First-principles data

crystal & symmetry & theory & cell volume V [Å³] & number of atoms in the cell \\
\hline
monoclinic Mg2CdZnO4 & Pm & DFT-LDA & 100.5 & 8 \\